{"formula": "Li2TlPO4", "sg": "I-42m", "xc": "HSEsol", "unit-cell volume (Z = 2) [Å³]": 195.5}
{"formula": "CoIr3", "sg": "Imm2", "xc": "MACE-MPA-0 (machine-learned potential)", "unit cell volume [Å³]": 109.5, "number of formula units Z": 2, "volume per atom [Å³]": 13.69}
{"formula": "B3 beryllium sulfide", "xc": "rev-vdW-DF2", "unit cell volume (Z = 4) [Å³]": 114.9}
{"formula": "Fe2PtPdNi4", "sg": "P4/mmm", "xc": "EAM (force field)", "unit cell volume (Z = 1) [Å³]": 95.21}
{"formula": "ZrSe2S", "sg": "P2_1/m", "xc": "r2SCAN+rVV10", "unit-cell volume [Å³]": 184.0, "number of atoms in the cell": 8}
{"formula": "Pb7HgSe7Te", "sg": "P3m1", "xc": "DFT (r2SCAN)", "unit cell volume (Z = 1) [Å³]": 579.3}
{"formula": "InZnAs2", "sg": "P2/m", "xc": "DFT (r2SCAN)", "cell volume (4 atoms) [Å³]": 86.66}
{"formula": "Mn3FeB4", "sg": "Imm2", "xc": "DFT (PBE)", "unit cell volume (Z = 2) [Å³]": 132.0, "volume per atom [Å³]": 8.250}
{"formula": "Li4Zn2SiGeO8", "sg": "Pm", "xc": "SevenNet-0 (machine-learned potential)", "cell volume V [Å³]": 174.2, "number of formula units Z": 1}
{"formula": "ZrTi2Ni6", "sg": "P-1", "xc": "DFT (r2SCAN)", "volume of the conventional unit cell [Å³]": 115.6, "number of formula units Z": 1}
{"formula": "Rb2S2O3·H2O", "sg": "C2/m", "xc": "DFT (r2SCAN)", "volume of the conventional unit cell [Å³]": 659.6, "number of formula units Z": 4}
{"formula": "Zn20Si20AsN39", "sg": "P1", "xc": "DFT (r2SCAN)", "conventional cell volume [Å³]": 840.0, "number of formula units Z": 1, "volume per atom [Å³]": 10.50}
{"formula": "MgCdZn2TeSe3", "sg": "Cm", "xc": "DFT (r2SCAN)", "unit cell volume (16 atoms) [Å³]": 424.7}
{"formula": "PbZnSeTe", "sg": "P3m1", "xc": "PET-OMAD-S (machine-learned potential)", "unit cell volume (4 atoms) [Å³]": 126.2}
{"formula": "Hf2NbRh6Zn3", "sg": "Immm", "xc": "PET-OMat-S (machine-learned potential)", "volume of the unit cell (Z = 2) [Å³]": 367.6}
{"formula": "K2TiWN4", "sg": "I-4", "xc": "hybrid DFT (HSE06)", "conventional cell volume (16 atoms) [Å³]": 278.8}
{"formula": "Pt2CdZn", "sg": "Pmmm", "xc": "DFT (r2SCAN)", "conventional cell volume [Å³]": 62.60, "number of formula units Z": 1}
{"formula": "GeZrO3", "sg": "P4mm", "xc": "MACE-MPA-0 (machine-learned potential)", "unit cell volume (Z = 1) [Å³]": 73.24}
{"formula": "Rb2ZnAlF7", "sg": "Imma", "xc": "DFT (r2SCAN)", "cell volume (Z = 4) [Å³]": 637.6}
{"formula": "Pm2Ti2O7", "sg": "Fd-3m", "xc": "DFT (r2SCAN)", "volume of the unit cell (88 atoms) [Å³]": 1085, "volume per atom [Å³]": 12.33}
{"formula": "Au2Ga2TeSe3", "sg": "C2", "xc": "DFT (PBEsol)", "unit cell volume [Å³]": 401.8, "number of atoms in the cell": 16}
{"formula": "HfPd2Mn", "sg": "I4/mmm", "xc": "PET-OMat-S (machine-learned potential)", "unit cell volume (8 atoms) [Å³]": 128.8, "volume per atom [Å³]": 16.10}
{"formula": "Zr5Bi", "sg": "P-62m", "xc": "DFT (r2SCAN)", "cell volume (6 atoms) [Å³]": 140.5}
{"formula": "lanarkite (Pb2SO5)", "xc": "MACE-MPA-0 (machine-learned potential)", "cell volume V [Å³]": 537.0, "number of formula units Z": 4}
{"formula": "TbMgAlTe4", "sg": "Pnma", "xc": "r2SCAN+rVV10", "cell volume [Å³]": 906.6, "number of formula units Z": 4}
{"formula": "MgLa2SiO6", "sg": "P4/mmm", "xc": "DFT (PBEsol)", "cell volume V (Z = 1) [Å³]": 109.1}
{"formula": "Li6W2Te3Se4", "sg": "C2", "xc": "r2SCAN+rVV10", "unit-cell volume (Z = 4) [Å³]": 1256}
{"formula": "Ag2HfTeO6", "sg": "Fm-3m", "xc": "DFT (PBEsol)", "volume of the conventional unit cell (40 atoms) [Å³]": 497.9, "volume per atom [Å³]": 12.45}
{"formula": "In6As5P", "sg": "P31m", "xc": "DFT (r2SCAN)", "unit cell volume [Å³]": 336.1, "number of atoms in the cell": 12}
{"formula": "RbNaCeF6", "sg": "P-31c", "xc": "DFT (r2SCAN)", "conventional cell volume [Å³]": 365.9, "number of atoms in the cell": 18}
{"formula": "FeCoPtNi", "sg": "Pmmm", "xc": "PET-OMat-S (machine-learned potential)", "volume of the conventional unit cell (4 atoms) [Å³]": 49.57, "volume per atom [Å³]": 12.39}
{"formula": "CdZn5S5Se", "sg": "P3m1", "xc": "Stillinger-Weber (force field)", "cell volume V [Å³]": 253.4, "number of atoms in the cell": 12}